crystal	symmetry	theory	result
Co₂FeMn	No. 123	r²SCAN	unit cell volume (4 atoms) 45.92 Å³; volume per atom 11.48 Å³
AgSeTeY	No. 35	r²SCAN	unit-cell volume 433.9 Å³; number of atoms in the cell 16
Mo₈W	No. 139	EAM (force field)	unit cell volume 282.3 Å³; number of atoms in the cell 18; volume per atom 15.68 Å³
Ag₂Sc	No. 139	PBEsol	unit cell volume (Z = 2) 108.1 Å³; volume per atom 18.02 Å³
CrHfCN	Cm	PBE	unit cell volume 85.22 Å³; number of atoms in the cell 8
Ba₂BeLi₂O₁₄Si₅	No. 3	r²SCAN	cell volume (24 atoms) 293.0 Å³
Ag₂AlMgSc₄	No. 166	BEEF-vdW	volume of the unit cell (hexagonal axes) 506.4 Å³; number of formula units Z 3
K2Ag2TeO6	C2/m	r²SCAN	conventional cell volume 348.0 Å³; number of atoms in the cell 22; volume per atom 15.82 Å³